{"compound": "PtPd₃Cu₃", "space_group": "R3̄, rhombohedral", "method": "EAM (force field)", "unit cell volume (hexagonal axes) [Å³]": 563.4, "number of formula units Z": 6}